DFT results

We ran r2SCAN meta-GGA on LiCuO2 [C2/m] and found that its relative mass loss Δm/m<sub>0</sub> for the first O<sub>2</sub> release step is 5.2 %.